Calculated properties

Task: estimate the r²SCAN shifted to the HSE06 gap result for K₃Ga₂(PO₄)₃ (space group Pna2₁, #33).
Answer: refractive index along the a axis at 589 nm 1.54, index of refraction along b at a wavelength of 589 nm 1.54 and c-axis refractive index at 589 nm 1.53

Q: What does r²SCAN+rVV10 shifted to the HSE06 gap give for C₂₂H₁₂N₄ (space group P1̄, #2)?
A: The principal refractive index at 589 nm (40° from a) is 1.31, the index of refraction at 34° to the b-axis for a wavelength of 589 nm is 2.03 and the index of refraction at 589 nm for light polarized 43° from the c-axis is 7.36.

Q: What does r²SCAN+rVV10 shifted to the HSE06 gap give for CmAt₂ (space group R3m, #160)?
A: The ordinary refractive index at 589 nm is 3.17 and the c-axis refractive index at 589 nm is 2.58.

Task: estimate the r²SCAN shifted to the HSE06 gap result for Na5Li3Ti5O14 (space group P1).
Answer: index of refraction at 42° to the b-axis for a wavelength of 589 nm 1.93, index of refraction at 589 nm for light polarized 42° from the c-axis 2.08 and principal refractive index at 589 nm (axis close to the bc-plane normal) 2.09

Task: estimate the r²SCAN+rVV10 shifted to the HSE06 gap result for Tl₂Mg₃Br₈ (space group C2/m, #12).
Answer: index of refraction along b at a wavelength of 589 nm 1.92, c-axis refractive index at 589 nm 1.93 and n(589 nm) for E ⊥ bc 2.01

Task: estimate the r²SCAN+rVV10 shifted to the HSE06 gap result for Cs₃Tb₂YTe₆ (space group C2/m, #12).
Answer: index of refraction at 589 nm for light polarized perpendicular to the ab-plane 2.61, refractive index along the a axis at 589 nm 2.82 and index of refraction along b at a wavelength of 589 nm 2.82

Task: estimate the r²SCAN+rVV10 shifted to the HSE06 gap result for C₂₂H₂₄Eu₂O₁₆ (space group P1̄, #2).
Answer: principal refractive index at 589 nm (8° from a) 1.57, index of refraction at 589 nm for light polarized 28° from the c-axis 1.79 and index of refraction at 40° to the b-axis for a wavelength of 589 nm 1.83

Q: What does r²SCAN shifted to the HSE06 gap give for La₂Si₂O₇ (space group P2₁/c, #14)?
A: The principal refractive index at 589 nm (10° from a) is 1.73, the index of refraction along b at a wavelength of 589 nm is 1.79 and the refractive index n for 589 nm light polarised almost normal to the a–b plane is 1.79.
In experiments on La2Si2O7 (phase not stated), the refractive index is 1.762 (at 589 nm, greatest principal value).

Q: What does r²SCAN shifted to the HSE06 gap give for ScPuO₄ (space group R3̄m, #166)?
A: The ordinary refractive index at 589 nm is 2.41 and the c-axis refractive index at 589 nm is 2.68.

Task: estimate the r²SCAN shifted to the HSE06 gap result for K₂CeO₃ (space group C2/m, #12).
Answer: index of refraction at 589 nm for light polarized perpendicular to the ab-plane 1.83, index of refraction along b at a wavelength of 589 nm 1.94 and refractive index along the a axis at 589 nm 1.95

Q: What does r²SCAN+rVV10 shifted to the HSE06 gap give for Tl2B2S5 (space group Cmcm)?
A: The refractive index along the a axis at 589 nm is 2.74, the index of refraction along b at a wavelength of 589 nm is 2.62 and the c-axis refractive index at 589 nm is 2.33.

Task: estimate the r²SCAN shifted to the HSE06 gap result for LiSbS2 (space group R-3).
Answer: ordinary refractive index at 589 nm 3.16 and c-axis refractive index at 589 nm 2.91

Task: estimate the r²SCAN shifted to the HSE06 gap result for CuVF6 (space group P-1).
Answer: principal refractive index at 589 nm (51° from a) 1.74, index of refraction at 53° to the b-axis for a wavelength of 589 nm 1.82 and index of refraction at 589 nm for light polarized 39° from the c-axis 1.88

Q: What does r²SCAN shifted to the HSE06 gap give for Na₂PbUO₆ (space group R3, #146)?
A: The ordinary refractive index at 589 nm is 2.25 and the c-axis refractive index at 589 nm is 2.24.

Task: estimate the r²SCAN+rVV10 shifted to the HSE06 gap result for EuYbH₂I₂ (space group P4mm, #99).
Answer: ordinary refractive index at 589 nm 2.32 and c-axis refractive index at 589 nm 2.25

Q: What does r²SCAN shifted to the HSE06 gap give for LaVO₂(IO₃)₄·H₂O (space group P2₁, #4)?
A: The refractive index n for 589 nm light polarised almost normal to the a–b plane is 2.01, the index of refraction along b at a wavelength of 589 nm is 2.05 and the principal refractive index at 589 nm (8° from a) is 2.08.

Task: estimate the r²SCAN+rVV10 shifted to the HSE06 gap result for Tb₂GeBr₂ (space group P3̄m1, #164).
Answer: ordinary refractive index at 589 nm 2.10 and c-axis refractive index at 589 nm 3.17

Task: estimate the r²SCAN+rVV10 shifted to the HSE06 gap result for (Cl₃)(AsF₆) (space group P2₁/c, #14).
Answer: index of refraction along b at a wavelength of 589 nm 1.58, principal refractive index at 589 nm (22° from a) 1.59 and index of refraction at 589 nm for light polarized 57° from the c-axis 1.84

Task: estimate the r²SCAN+rVV10 shifted to the HSE06 gap result for C₁₀H₉F₂N₃O (space group P1̄, #2).
Answer: principal refractive index at 589 nm (16° from a) 1.49, index of refraction at 38° to the b-axis for a wavelength of 589 nm 1.82 and index of refraction at 589 nm for light polarized 34° from the c-axis 1.94

Task: estimate the r²SCAN+U+rVV10 shifted to the HSE06 gap result for RbPbCrCl₆ (space group P312, #149).
Answer: ordinary refractive index at 589 nm 1.87 and c-axis refractive index at 589 nm 1.80

Task: estimate the r²SCAN+rVV10 shifted to the HSE06 gap result for Cs2PaOBr5 (space group I4mm).
Answer: ordinary refractive index at 589 nm 1.82 and c-axis refractive index at 589 nm 1.81

Task: estimate the r²SCAN shifted to the HSE06 gap result for NaLiHgO₂ (space group P3m1, #156).
Answer: ordinary refractive index at 589 nm 2.15 and c-axis refractive index at 589 nm 2.85

Q: What does r²SCAN+U shifted to the HSE06 gap give for Zn₂Mn₂Nb₂O₉ (space group P3̄c1, #165)?
A: The ordinary refractive index at 589 nm is 2.29 and the c-axis refractive index at 589 nm is 2.15.

Q: What does r²SCAN shifted to the HSE06 gap give for CaEu(OH)₂Cl₂ (space group P3m1, #156)?
A: The ordinary refractive index at 589 nm is 1.80 and the c-axis refractive index at 589 nm is 1.73.

Task: estimate the r²SCAN+U+rVV10 shifted to the HSE06 gap result for RbVBr₃ (space group P6₃/mmc, #194).
Answer: ordinary refractive index at 589 nm 1.85 and c-axis refractive index at 589 nm 1.90

Task: estimate the r²SCAN+rVV10 shifted to the HSE06 gap result for C₅H₁₁CuNO₇S (space group P2₁, #4).
Answer: principal refractive index at 589 nm (28° from a) 1.65, index of refraction along b at a wavelength of 589 nm 1.67 and index of refraction at 589 nm for light polarized 41° from the c-axis 1.71

Task: estimate the r²SCAN+rVV10 shifted to the HSE06 gap result for C₁₅H₇NO₃ (space group P2₁, #4).
Answer: index of refraction at 589 nm for light polarized 21° from the c-axis 1.94, index of refraction along b at a wavelength of 589 nm 2.75 and principal refractive index at 589 nm (19° from a) 4.14

Q: What does r²SCAN+rVV10 shifted to the HSE06 gap give for TlCuHgS₂ (space group P2/c, #13)?
A: The index of refraction along b at a wavelength of 589 nm is 3.16, the index of refraction at 589 nm for light polarized 51° from the c-axis is 3.23 and the principal refractive index at 589 nm (36° from a) is 4.94.

Q: What does r²SCAN shifted to the HSE06 gap + SOC give for LiTl₂SrBr₅ (space group Cmc2₁, #36)?
A: The refractive index along the a axis at 589 nm is 2.14, the index of refraction along b at a wavelength of 589 nm is 2.08 and the c-axis refractive index at 589 nm is 2.06.

Task: estimate the r²SCAN shifted to the HSE06 gap result for HoErCF2 (space group P3m1).
Answer: ordinary refractive index at 589 nm 3.26 and c-axis refractive index at 589 nm 2.48

Task: estimate the r²SCAN+rVV10 shifted to the HSE06 gap result for RbPbNpCl₆ (space group P3̄1c, #163).
Answer: ordinary refractive index at 589 nm 1.73 and c-axis refractive index at 589 nm 1.71

Task: estimate the r²SCAN shifted to the HSE06 gap result for Rb₂CuAgH₄ (space group Fddd, #70).
Answer: refractive index along the a axis at 589 nm 2.36, index of refraction along b at a wavelength of 589 nm 1.94 and c-axis refractive index at 589 nm 1.92